crystal; symmetry; case; functional; remark; result
hannebachite (Ca₂(SO₃)₂·H₂O); -; -; r²SCAN shifted to the HSE06 gap; -; "refractive index at long wavelengths 1.65; electronic permittivity 2.72; refractive index at 589 nm 1.67; birefringence at long wavelengths 0.045; birefringence at 589 nm 0.048; Abbe number 53"
Nb₃Si/a-Al₂O₃ gate stack; -; -; r2SCAN; "a learned potential made the glass; this method failed a lab check: effective work function on HfO₂"; effective work function 3.97 eV
InPr₂H₂; I4/mmm, tetragonal; (116)-oriented surface; r2SCAN; -; surface energy 1.05 J/m²
TiTaRhPt; I-4m2; -; r2SCAN; -; states at the Fermi level 0.62 per eV per atom
Os(0001) on top of N-terminated Ta₂N(112̄1); -; -; r²SCAN+rVV10; -; "work of separation 3.47 J/m²; work of adhesion (at most twice the metal's surface energy) 3.47 J/m²; contact angle 93 degrees; spacing 1.62 Å"
AlSc₆Te₂; P6̄2m, hexagonal; -; r2SCAN; -; states at Fermi level with spin-orbit coupling 0.75 per eV per atom
HfTi2NiPd3As4; Pm; -; r2SCAN; -; volume 16.6 Å³ per atom
ULiRbTe₃; Cmcm, orthorhombic; -; r²SCAN+rVV10 shifted to the HSE06 gap; -; "refractive index at long wavelengths 2.51; electronic permittivity 6.28; refractive index at 589 nm 3.29; birefringence at long wavelengths 0.263; birefringence at 589 nm 1.302; onset of direct absorption at 1 per μm 2.01 eV"